Computed values

r2SCAN+rVV10 predicts that Pb3Rh2Se3 in R-3 has a D_calc of 9.10 g cm⁻³, an energy above the convex hull of competing phases of 96 meV per atom, a cohesion energy of 4.04 eV/atom and a D(EF) of 0.11 per eV per atom.

r²SCAN predicts that Au2 Cu1 Ni1 Sn2 in Immm, no. 71 (at 4 GPa) has a minimum optical phonon frequency ω_min at the Γ point (imaginary modes negative) of 54.38 cm^-1.

r²SCAN predicts that Ag1 La3 S7 Si1 in P6_3, no. 173 (at 600 kelvin) has a size of cubic forces relative to harmonic forces in per cent for classical thermal motion of 24, a percent of heat-carrying phonon scattering due to four-phonon processes of 13 and a coherence contribution to lattice thermal conductivity in percent of 22.

r2SCAN+rVV10 predicts that Br4 Eu1 Li1 in I4_1/a, no. 88 has a plasma energy of 0.64 eV, a root-mean-square Fermi velocity of 0.89 ×10⁵ m/s, a ρ0λ product of 121 ×10⁻¹⁶ Ω m², a lowest plasma frequency ωp of 0.47 eV, a ħω_p (max) of 0.89 eV and a ρλ product along the best axis of 72.4 ×10⁻¹⁶ Ω m².

r²SCAN gives Ba1 Cu2 Sn2 in P4/nmm, no. 129 a wavelength of the reflectance dip of 520 nm and a R_min at the reflectivity dip of 37 %.

PET-OMat-S (machine-learned potential) predicts that B4 Ti1 in Immm, no. 71 has an average volume per atom of 8.6 Å^3/atom.

RS-DDH predicts that C16H6Cl2N4 in P21/c has a theoretical electronic band gap of 2.91 eV.

r²SCAN predicts that Ir1 Rh3 V12 in Pmmm, no. 47 has an interband imaginary permittivity ε″ at 3 eV of 17 and an interband imaginary permittivity ε″ at 5 eV of 9.9.

HSE06 gives a hafnium-site vacancy (VHf) in Hf1 O4 Si1 in I4_1/amd, no. 141 (remark: the host may rearrange around v_Hf(+2); shallow levels aren't counted) a most positive stable charge state of 2 e.

r2SCAN+rVV10 predicts that Cl8 H2 Rb1 Te1 in P-1, no. 2 has a Te 5p orbital occupancy per atom of 2.6, a Cl 3p orbital occupancy per atom of 5.4 and a DOS-weighted average of E − EF over occupied Cl 3p states of -2.52 eV.

r²SCAN predicts that Ga1 P1 Ti4 in P4/mcc, no. 124 has a shear modulus G of 98.9 GPa, a modulus of elasticity in tension of 241 GPa, a Poisson ratio (ν) of 0.22, a D_calc of 5.24 g cm⁻³, a bulk modulus (K) of 143 GPa and a universal anisotropy of 0.20.

r²SCAN gives Fe1 Ga2 Se4 in P-42m, no. 111 an occupied Se 4p band center relative to the valence band maximum of -3.17 eV.

HSE06 gives delta′-NbN a minimum optical phonon frequency ω_min at the Γ point (imaginary modes negative) of 185.1 cm^-1.

r²SCAN predicts that Hg2In3 in R-3m has a total magnetic moment per atom of 0.00 μ_B/atom.

r²SCAN predicts that Mo3 Ta1 Ti2 in I4/mmm, no. 139 has an electronic density of states near the Fermi level (within about 0.4 eV) of 1.307 states/eV per atom.

r2SCAN+rVV10 with HSE06 band edges predicts that interstitial Sb in zinc-blende InSb in F-43m has a ZPL position for hole capture by a center of charge 0 of 0.19 eV and a lattice relaxation energy for hole capture by the 0 charge state of 0.06 eV.